First-principles data

ZnBiPTe [#166]; HSE06+D3; computed smallest valence-to-conduction band gap at the same k-point: 0.998 eV
GdHIF [#166]; r2SCAN+rVV10; average partial charge on gadolinium by Bader partitioning: 2.04 e; average partial charge on hydrogen by Bader partitioning: -0.63 e; average partial charge on iodine by Bader partitioning: -0.59 e; average partial charge on fluorine by Bader partitioning: -0.82 e
Al3Ag2Y [#191]; DFT (r2SCAN); nearest-neighbour Ag–Al distance: 2.68 Å; nearest-neighbour Y–Ag distance: 3.15 Å
CuNaKF6 [#149]; DFT (r2SCAN); saturation magnetization: 0.081 T